Calculated properties

Zn2MgP2 (P-3m1) / r2SCAN / unit cell volume (Z = 1) 86.34 Å³
Zr2PbSnO6 (Pmm2) / PBE / unit cell volume 149.1 Å³ / number of atoms in the cell 10